First-principles data

Ca6 N1 P3 [R-3, no. 148], temperature: 600 K by r²SCAN+rVV10 -> lattice thermal conductivity (a) 2.1 W/(m K), lattice thermal conductivity (b) 2.1 W/(m K), lattice thermal conductivity (c) 1.9 W/(m K)
K2HgSnSe4 [I-42m], at 300 K by r²SCAN+rVV10 -> lattice thermal conductivity 0.79 W/(m K), isotopically pure lattice thermal conductivity 0.80 W/(m K), lattice thermal conductivity in 100 nm grains 0.64 W/(m K), lattice thermal diffusivity 0.56 mm²/s, isochoric heat capacity 1.43 MJ/(m³ K), heat capacity weighted anharmonic linewidth percent of frequency 5.4
LiSr2NH2 [Pnma], at 300 K by r²SCAN -> lattice thermal conductivity (a) 3.3 W/(m K), lattice thermal conductivity (b) 7.0 W/(m K), lattice thermal conductivity (c) 2.0 W/(m K)
Ba1 Cu1 S3 Sc1 [Cmcm, no. 63], temperature: 300 K by r²SCAN -> lattice thermal conductivity (a) 4.3 W/(m K), lattice thermal conductivity (b) 2.4 W/(m K), lattice thermal conductivity (c) 2.8 W/(m K)
K2CuTaSe4 [Fddd], at 300 K by r²SCAN+rVV10 -> lattice thermal conductivity 0.64 W/(m K), isotopically pure lattice thermal conductivity 0.64 W/(m K), lattice thermal conductivity in 100 nm grains 0.55 W/(m K), lattice thermal diffusivity 0.46 mm²/s, isochoric heat capacity 1.39 MJ/(m³ K), heat capacity weighted anharmonic linewidth percent of frequency 5.9
Mn1 Te4 Zn3 [P-43m, no. 215], temperature: 300 K by r²SCAN+rVV10 -> lattice thermal conductivity 12 W/(m K), isotopically pure lattice thermal conductivity 13 W/(m K), lattice thermal conductivity in 100 nm grains 4.7 W/(m K), lattice thermal diffusivity 9.0 mm²/s, isochoric heat capacity 1.38 MJ/(m³ K), heat capacity weighted anharmonic linewidth percent of frequency 1.1
Al2 O7 Si2 [C2/c, no. 15], temperature: 300 K by r²SCAN -> lattice thermal conductivity (a) 21 W/(m K), lattice thermal conductivity (b) 20 W/(m K), lattice thermal conductivity (c) 23 W/(m K)
Ga1 Mn1 O6 Ta1 [P4_2nm, no. 102], temperature: 600 K by r²SCAN+U -> lattice thermal conductivity 4.9 W/(m K), isotopically pure lattice thermal conductivity 4.9 W/(m K), lattice thermal conductivity in 100 nm grains 3.7 W/(m K), lattice thermal diffusivity 1.3 mm²/s, isochoric heat capacity 3.67 MJ/(m³ K), heat capacity weighted anharmonic linewidth percent of frequency 4.0
Mg6 Si1 Sn2 [Immm, no. 71], temperature: 300 K by r²SCAN -> lattice thermal conductivity (a) 5.2 W/(m K), lattice thermal conductivity (b) 4.8 W/(m K), lattice thermal conductivity (c) 4.5 W/(m K)
In1 O6 Os1 Sr2 [P2_1/c, no. 14], temperature: 600 K by r²SCAN -> lattice thermal conductivity 2.3 W/(m K), isotopically pure lattice thermal conductivity 2.3 W/(m K), lattice thermal conductivity in 100 nm grains 2.0 W/(m K), lattice thermal diffusivity 0.77 mm²/s, isochoric heat capacity 2.97 MJ/(m³ K), heat capacity weighted anharmonic linewidth percent of frequency 6.4
platinum digermanide [Pnnm, no. 58], temperature: 600 K by r²SCAN (remark: metallic, and in good metals electrons carry most of the heat; by r2SCAN, their part is 27 W/(m K) at 300 K; the lattice part leaves out scattering by electrons, so may be too high) -> lattice thermal conductivity (a) 3.7 W/(m K), lattice thermal conductivity (b) 4.3 W/(m K), lattice thermal conductivity (c) 1.9 W/(m K)
Ni1 O6 Pt2 Zn1 [Cmmm, no. 65], temperature: 300 K by r²SCAN+U -> lattice thermal conductivity 26 W/(m K), isotopically pure lattice thermal conductivity 27 W/(m K), lattice thermal conductivity in 100 nm grains 12 W/(m K), lattice thermal diffusivity 9.3 mm²/s, isochoric heat capacity 2.81 MJ/(m³ K), heat capacity weighted anharmonic linewidth percent of frequency 1.1
S2 Sc2 Te1 [Immm, no. 71], temperature: 600 K by r²SCAN+rVV10 -> lattice thermal conductivity 2.9 W/(m K), isotopically pure lattice thermal conductivity 2.9 W/(m K), lattice thermal conductivity in 100 nm grains 2.2 W/(m K), lattice thermal diffusivity 1.8 mm²/s, isochoric heat capacity 1.63 MJ/(m³ K), heat capacity weighted anharmonic linewidth percent of frequency 7.6
As1 Cs2 Na1 O4 [P2_1/m, no. 11], temperature: 300 K by r²SCAN -> lattice thermal conductivity 0.84 W/(m K), isotopically pure lattice thermal conductivity 0.84 W/(m K), lattice thermal conductivity in 100 nm grains 0.72 W/(m K), lattice thermal diffusivity 0.47 mm²/s, isochoric heat capacity 1.77 MJ/(m³ K), heat capacity weighted anharmonic linewidth percent of frequency 6.5
InGaAlSb3 [Imm2], at 600 K by r²SCAN+rVV10 -> lattice thermal conductivity (a) 7.0 W/(m K), lattice thermal conductivity (b) 7.2 W/(m K), lattice thermal conductivity (c) 4.5 W/(m K)
K2Co(CO3)2·4H2O [P2_1/c, no. 14], temperature: 300 K by r²SCAN+U+rVV10 -> lattice thermal conductivity (b) 1.2 W/(m K), lattice thermal conductivity (c) 1.2 W/(m K)
Ca2 Ni1 O6 Ti1 [R-3, no. 148], temperature: 300 K by r²SCAN+U -> lattice thermal conductivity (a) 3.0 W/(m K), lattice thermal conductivity (b) 3.0 W/(m K), lattice thermal conductivity (c) 2.8 W/(m K)
ordered Sn0.875Ge0.125O2 [Immm, no. 71], temperature: 600 K by r²SCAN -> lattice thermal conductivity (a) 12 W/(m K), lattice thermal conductivity (b) 11 W/(m K), lattice thermal conductivity (c) 14 W/(m K)
Bi1 Mg1 O5 P1 [P2_1/c, no. 14], temperature: 300 K by r²SCAN -> lattice thermal conductivity (a) 2.8 W/(m K), lattice thermal conductivity (b) 2.5 W/(m K), lattice thermal conductivity (c) 2.8 W/(m K)
silicon clathrate IV, temperature: 300 K by r²SCAN -> lattice thermal conductivity 49 W/(m K), isotopically pure lattice thermal conductivity 52 W/(m K), lattice thermal conductivity in 100 nm grains 9.8 W/(m K), lattice thermal diffusivity 34 mm²/s, isochoric heat capacity 1.44 MJ/(m³ K), heat capacity weighted anharmonic linewidth percent of frequency 0.27; vs lab value: Si (diamond, Fd-3m): thermal conductivity 148 W/(m K)
Ba3MnS5 [I4/mcm], at 300 K by r²SCAN+rVV10 -> lattice thermal conductivity 0.80 W/(m K), isotopically pure lattice thermal conductivity 0.80 W/(m K), lattice thermal conductivity in 100 nm grains 0.68 W/(m K), lattice thermal diffusivity 0.55 mm²/s, isochoric heat capacity 1.45 MJ/(m³ K), heat capacity weighted anharmonic linewidth percent of frequency 6.3
Cd2 S3 Zn1 [Imm2, no. 44], temperature: 300 K by r²SCAN -> lattice thermal conductivity 10 W/(m K), isotopically pure lattice thermal conductivity 11 W/(m K), lattice thermal conductivity in 100 nm grains 4.5 W/(m K), lattice thermal diffusivity 6.1 mm²/s, isochoric heat capacity 1.64 MJ/(m³ K), heat capacity weighted anharmonic linewidth percent of frequency 1.0
Re6 S11 Sr2 [R-3c, no. 167], temperature: 600 K by r²SCAN -> lattice thermal conductivity (a) 0.79 W/(m K), lattice thermal conductivity (b) 0.79 W/(m K), lattice thermal conductivity (c) 1.3 W/(m K)
Ba2 Mg1 P2 [Ibam, no. 72], temperature: 300 K by r²SCAN+rVV10 -> lattice thermal conductivity 2.2 W/(m K), isotopically pure lattice thermal conductivity 2.2 W/(m K), lattice thermal conductivity in 100 nm grains 1.5 W/(m K), lattice thermal diffusivity 1.6 mm²/s, isochoric heat capacity 1.31 MJ/(m³ K), heat capacity weighted anharmonic linewidth percent of frequency 2.5